DFT (r2SCAN) gives Th2C2S (space group C2/c) a volume of the conventional unit cell of 382.2 Å³ and a number of atoms in the cell of 20. DFT (LDA) predicts that rock-salt SnSe has a volume of the conventional unit cell (8 atoms) of 204.0 Å³ and a volume per atom of 25.50 Å³. DFT (r2SCAN) gives Na3Ag3CdCl8 (space group R-3m) a volume of the conventional unit cell (hexagonal axes) of 1042 Å³, a number of atoms in the cell of 45 and a volume per atom of 23.15 Å³. DFT-PBEsol predicts that TiNbF6 (space group Fm-3m) (remark: doubtful) has a volume of the conventional unit cell (32 atoms) of 507.3 Å³. DFT-PBEsol gives Cr3Si-type Mo3Al a volume of the conventional unit cell of 119.0 Å³ and a number of formula units Z of 2. DFT-PBE predicts that Li5Bi (space group R32) has a volume of the conventional unit cell (hexagonal axes) of 356.3 Å³ and a number of atoms in the cell of 18. DFT (r2SCAN) gives KCr7O12 (space group R-3) a volume of the conventional unit cell (hexagonal axes, 60 atoms) of 585.6 Å³. DFT (r2SCAN) predicts that GeSiO4 (space group P21/c) has a volume of the conventional unit cell (12 atoms) of 102.3 Å³ and a volume per atom of 8.524 Å³.